DFT results

| crystal | symmetry | functional | result |
|---|---|---|---|
| AlRuCoNb | F$\bar{4}$3m | r2SCAN+SOC | magnetocrystalline anisotropy K -0.36 MJ/m³; magnetocrystalline anisotropy (MCA) -0.12 meV per magnetic atom |
| Pt$_5$Pd$_4$Rh | P4/mmm | r2SCAN+SOC | magnetocrystalline anisotropy K 2.15 MJ/m³; magnetocrystalline anisotropy (MCA) 2.0 meV per magnetic atom; magnetic anisotropy field H$_K$ 19 T; dimensionless magnetic hardness (κ) 5.69; theoretical (BH)_max 17 kJ/m³; magnetic polarization J (spin only) 0.29 T |
| Mn$_2$Fr$_3$Br$_7$ | I4/mmm | r2SCAN+SOC | magnetocrystalline anisotropy K -0.0094 MJ/m³; magnetocrystalline anisotropy (MCA) -0.012 meV per magnetic atom |
| K2NaCrCl6 | Fm-3m | r2SCAN+SOC | magnetocrystalline anisotropy K -0.0044 MJ/m³; magnetocrystalline anisotropy (MCA) -0.0069 meV per magnetic atom |
| SnCrTlS$_4$ | Pm | r2SCAN+SOC | magnetocrystalline anisotropy K 0.018 MJ/m³; magnetocrystalline anisotropy (MCA) 0.020 meV per magnetic atom |
| PdMnTi$_2$Sb$_2$ | R3m | r2SCAN+SOC | magnetocrystalline anisotropy K -0.047 MJ/m³; magnetocrystalline anisotropy (MCA) -0.034 meV per magnetic atom |
| Pt$_2$VMg | P4/mmm | r2SCAN+SOC | magnetocrystalline anisotropy K 0.90 MJ/m³; magnetocrystalline anisotropy (MCA) 0.33 meV per magnetic atom |
| MnCuAu | I4mm | r2SCAN+SOC | magnetocrystalline anisotropy K -1.94 MJ/m³; magnetocrystalline anisotropy (MCA) -0.53 meV per magnetic atom; magnetic polarization J (spin only) 1.08 T |
| W4Mn | I4/m | r2SCAN+SOC | magnetocrystalline anisotropy K -16.1 MJ/m³; magnetocrystalline anisotropy (MCA) -7.7 meV per magnetic atom |
| CoYBC | P4/nmm | r2SCAN+SOC | magnetocrystalline anisotropy K -0.81 MJ/m³; magnetocrystalline anisotropy (MCA) -0.25 meV per magnetic atom |
| NiCoTiSi | F$\bar{4}$3m | r2SCAN+SOC | magnetocrystalline anisotropy K -0.41 MJ/m³; magnetocrystalline anisotropy (MCA) -0.12 meV per magnetic atom |
| Ru$_2$MnSc | P4/mmm | r2SCAN+SOC | magnetocrystalline anisotropy K 1.58 MJ/m³; magnetocrystalline anisotropy (MCA) 0.58 meV per magnetic atom; magnetic anisotropy field H$_K$ 6.8 T; dimensionless magnetic hardness (κ) 2.42; theoretical (BH)_max 68 kJ/m³; magnetic polarization J (spin only) 0.58 T |
| VPtGe | P21/m | r2SCAN+SOC | magnetocrystalline anisotropy K 0.48 MJ/m³; magnetocrystalline anisotropy (MCA) 0.13 meV per magnetic atom |
| PtMn$_3$ | Pmmn | r2SCAN+SOC | magnetocrystalline anisotropy K 1.84 MJ/m³; magnetocrystalline anisotropy (MCA) 0.22 meV per magnetic atom |
| Fe$_9$ZrSc$_2$ | R$\bar{3}$m | r2SCAN+SOC | magnetocrystalline anisotropy K -0.70 MJ/m³; magnetocrystalline anisotropy (MCA) -0.082 meV per magnetic atom; magnetic polarization J (spin only) 1.25 T |
| Fe$_2$SrOS$_2$ | Pmmn | r2SCAN+SOC | magnetocrystalline anisotropy K 0.54 MJ/m³; magnetocrystalline anisotropy (MCA) 0.19 meV per magnetic atom |
| InCr3Se3 | P63/m | r2SCAN+SOC | magnetocrystalline anisotropy K -0.54 MJ/m³; magnetocrystalline anisotropy (MCA) -0.17 meV per magnetic atom |
| ZnFeZr$_2$ | P4/mmm | r2SCAN+SOC | magnetocrystalline anisotropy K 0.13 MJ/m³; magnetic polarization J (spin only) 0.07 T |
| PdCo$_2$ | I4/mmm | r2SCAN+SOC | magnetocrystalline anisotropy K 2.69 MJ/m³; magnetocrystalline anisotropy (MCA) 0.32 meV per magnetic atom; magnetic anisotropy field H$_K$ 5.2 T; dimensionless magnetic hardness (κ) 1.42; theoretical (BH)_max 334 kJ/m³; magnetic polarization J (spin only) 1.30 T |
| Ti2CrCoRh2Al2 | P-4m2 | r2SCAN+SOC | magnetocrystalline anisotropy K -0.32 MJ/m³; magnetocrystalline anisotropy (MCA) -0.11 meV per magnetic atom; magnetic polarization J (spin only) 0.11 T |
| Zn$_4$FeZr | F$\bar{4}$3m | r2SCAN+SOC | magnetocrystalline anisotropy K 0.084 MJ/m³ |
| InMn$_2$Ag$_2$S$_6$ | C2/m | r2SCAN+SOC | magnetocrystalline anisotropy K 0.092 MJ/m³; magnetocrystalline anisotropy (MCA) 0.061 meV per magnetic atom; magnetic anisotropy field H$_K$ 0.60 T; dimensionless magnetic hardness (κ) 0.88; theoretical (BH)_max 29 kJ/m³; magnetic polarization J (spin only) 0.38 T |
| HfMnAs2 | P-6m2 | r2SCAN+SOC | magnetocrystalline anisotropy K -0.46 MJ/m³; magnetocrystalline anisotropy (MCA) -0.22 meV per magnetic atom |
| CoO$_2$ | C2/m | r2SCAN+SOC | magnetocrystalline anisotropy K 0.62 MJ/m³; magnetocrystalline anisotropy (MCA) 0.12 meV per magnetic atom |
| Al$_2$Rh$_2$CoFeTi$_2$ | P$\bar{4}$m2 | r2SCAN+SOC | magnetocrystalline anisotropy K 0.16 MJ/m³; magnetocrystalline anisotropy (MCA) 0.10 meV per magnetic atom |
| PtPd$_4$FeP | P4/mmm | r2SCAN+SOC | magnetocrystalline anisotropy K -0.52 MJ/m³; magnetocrystalline anisotropy (MCA) -0.34 meV per magnetic atom |